{"compound": "Ca2La2MgTi3O12", "space_group": "P1", "method": "DFT-r2SCAN", "αe": 3.03, "e⁻ polaron binding energy [meV]": 237, "hole Fröhlich coupling constant": 4.78, "Eb (hole polaron) [meV]": 383}
{"compound": "YSc(BO3)2", "space_group": "R-3", "method": "DFT-r2SCAN", "αe": 4.31, "e⁻ polaron binding energy [meV]": 322, "hole Fröhlich coupling constant": 4.81, "Eb (hole polaron) [meV]": 363, "average longitudinal optical (LO) phonon energy [meV]": 70}